Crystal & Symmetry & Theory & Result \\
\hline
Ti3S4 & P63/m & DFT-r2SCAN & ρλ figure of merit along the worst transport axis 56.1 ×10⁻¹⁶ Ω m² \\
Pt7GaGe2Bi2 & I4/mmm & DFT-r2SCAN & ρλ figure of merit along the worst transport axis 30.1 ×10⁻¹⁶ Ω m² \\
Mo$_{3}$C$_{2}$ & R-3c & DFT-r2SCAN & ρλ figure of merit along the worst transport axis 9.02 ×10⁻¹⁶ Ω m² \\
Ti$_{2}$V & P2$_{1}$/m & DFT-r2SCAN & ρλ figure of merit along the worst transport axis 17.8 ×10⁻¹⁶ Ω m² \\
Sc$_{4}$Pt$_{2}$In & P6$_{3}$/mmc & DFT-r2SCAN & ρλ figure of merit along the worst transport axis 28.4 ×10⁻¹⁶ Ω m² \\
NiMn$_{2}$Te$_{4}$ & C2/m & DFT-r2SCAN & ρλ figure of merit along the worst transport axis 34.3 ×10⁻¹⁶ Ω m²; spin polarization P of the electric current 57 % \\
Ca$_{6}$PdAu$_{5}$ & Cmmm & DFT-r2SCAN & ρλ figure of merit along the worst transport axis 10.7 ×10⁻¹⁶ Ω m² \\
Ba$_{2}$LaPd$_{4}$Sn$_{3}$ & P-4m2 & DFT-r2SCAN & ρλ figure of merit along the worst transport axis 106 ×10⁻¹⁶ Ω m² \\
Sc$_{6}$RuPd$_{5}$ & Cmmm & DFT-r2SCAN & ρλ figure of merit along the worst transport axis 10.8 ×10⁻¹⁶ Ω m² \\
Bi$_{2}$ScO$_{6}$ & P321 & DFT-r2SCAN & ρλ figure of merit along the worst transport axis 64.7 ×10⁻¹⁶ Ω m² \\
MgPt9Sn2 & P4/mmm & DFT-r2SCAN & ρλ figure of merit along the worst transport axis 29.0 ×10⁻¹⁶ Ω m² \\
V3Ru2Ga2 & R-3m & DFT-r2SCAN & ρλ figure of merit along the worst transport axis 59.3 ×10⁻¹⁶ Ω m² \\